formula, symmetry, theory, remark, "electrons' least distance to the next band, among the states near their edge [eV]", electrons' distance to the next band at their edge [eV]
MgSnF6, R-3, r2SCAN, or more, 5.00, 5.00